{"formula": "MgCrRh₆", "sg": "P4/mmm, no. 123", "xc": "DFT-r2SCAN", "largest sphere-integrated spin magnetisation [μB]": 2.57}
{"formula": "AgTiF₅", "sg": "Immm, no. 71", "xc": "DFT-r2SCAN", "hole effective mass along c [m_e]": 1.1, "effective hole mass parallel to a [m_e]": 10, "effective mass of holes in the b direction [m_e]": 18}
{"formula": "TlCuSbSe3", "sg": "P21/m", "xc": "r2SCAN+rVV10", "computed band gap Eg [eV]": 0.00}
{"formula": "Cu₂CdSnSe₂S₂", "sg": "C2, no. 5", "case": "Al on the Sn site (AlSn), growth conditions most conducive to defect formation", "xc": "r2SCAN with HSE06 band edges", "energy of defect formation with the Fermi level at the gap centre [eV]": 0.64}